formula	symmetry	functional	mass per unit volume [g/cc]
AlMn3Ti2	P63/mmc	r²SCAN	5.44